DFT results

## VNiGa (I4mm)
r²SCAN results
average volume of vanadium atoms by Bader partitioning: 11.0 Å³
average volume of nickel atoms by Bader partitioning: 13.0 Å³
average volume of gallium atoms by Bader partitioning: 13.8 Å³

## monoclinic PuLaNBr3 (C2/m, monoclinic)
r2SCAN+rVV10 results
average volume of lanthanum atoms by Bader partitioning: 21.0 Å³
average volume of plutonium atoms by Bader partitioning: 20.9 Å³
average volume of nitrogen atoms by Bader partitioning: 16.9 Å³
average volume of bromine atoms by Bader partitioning: 35.3 Å³

## tetragonal Rh2Ni4Y (I4/mmm, tetragonal)
r²SCAN results
average volume of yttrium atoms by Bader partitioning: 13.6 Å³
average volume of nickel atoms by Bader partitioning: 12.5 Å³
average volume of rhodium atoms by Bader partitioning: 16.0 Å³

## CaSb3 (P-1)
r2SCAN+rVV10 results
average volume of calcium atoms by Bader partitioning: 15.5 Å³
average volume of antimony atoms by Bader partitioning: 34.6 Å³

## monoclinic Fe2SbTe3 (Pm, monoclinic)
r²SCAN results
average volume of iron atoms by Bader partitioning: 12.5 Å³
average volume of antimony atoms by Bader partitioning: 24.6 Å³
average volume of tellurium atoms by Bader partitioning: 26.3 Å³

## tetragonal AlIr4Sc2Si3 (P-4m2, tetragonal)
r²SCAN results
average volume of scandium atoms by Bader partitioning: 11.2 Å³
average volume of iridium atoms by Bader partitioning: 25.5 Å³
average volume of aluminum atoms by Bader partitioning: 5.4 Å³
average volume of silicon atoms by Bader partitioning: 10.1 Å³

## trigonal MnCaSe2 (P-3m1, trigonal)
r²SCAN results
average volume of calcium atoms by Bader partitioning: 13.6 Å³
average volume of manganese atoms by Bader partitioning: 12.9 Å³
average volume of selenium atoms by Bader partitioning: 33.0 Å³

## monoclinic PtRuY4 (C2/c, monoclinic)
r²SCAN results
average volume of yttrium atoms by Bader partitioning: 20.2 Å³
average volume of ruthenium atoms by Bader partitioning: 32.1 Å³
average volume of platinum atoms by Bader partitioning: 40.5 Å³

## K2(O2)Cl (I4/mmm)
r²SCAN results
average volume of potassium atoms by Bader partitioning: 19.7 Å³
average volume of chlorine atoms by Bader partitioning: 32.3 Å³
average volume of oxygen atoms by Bader partitioning: 15.2 Å³

## cubic Tl2EuNa (Fm-3m, cubic)
r²SCAN results
average volume of sodium atoms by Bader partitioning: 9.9 Å³
average volume of europium atoms by Bader partitioning: 23.0 Å³
average volume of thallium atoms by Bader partitioning: 40.3 Å³

## V2W5Mo5 (C2/m)
r²SCAN results
average volume of vanadium atoms by Bader partitioning: 10.4 Å³
average volume of tungsten atoms by Bader partitioning: 17.2 Å³
average volume of molybdenum atoms by Bader partitioning: 15.4 Å³

## rhombohedral InHf2N (R3m, rhombohedral)
r²SCAN results
average volume of hafnium atoms by Bader partitioning: 14.9 Å³
average volume of indium atoms by Bader partitioning: 25.3 Å³
average volume of nitrogen atoms by Bader partitioning: 11.8 Å³

## orthorhombic VNa2Br4 (Cmmm, orthorhombic)
r2SCAN+U+rVV10 results
average volume of sodium atoms by Bader partitioning: 9.2 Å³
average volume of vanadium atoms by Bader partitioning: 12.7 Å³
average volume of bromine atoms by Bader partitioning: 38.7 Å³

## type-I clathrate Au3Ba4Si20
r²SCAN results
average volume of barium atoms by Bader partitioning: 25.8 Å³
average volume of gold atoms by Bader partitioning: 27.3 Å³
average volume of silicon atoms by Bader partitioning: 19.3 Å³

## CaPb3I8 (R-3m)
r2SCAN+rVV10 results
average volume of calcium atoms by Bader partitioning: 14.7 Å³
average volume of lead atoms by Bader partitioning: 26.7 Å³
average volume of iodine atoms by Bader partitioning: 50.5 Å³

## KTlSnTe2 (C2/m)
r2SCAN+rVV10 results
average volume of potassium atoms by Bader partitioning: 22.2 Å³
average volume of thallium atoms by Bader partitioning: 35.0 Å³
average volume of tin atoms by Bader partitioning: 33.5 Å³
average volume of tellurium atoms by Bader partitioning: 47.7 Å³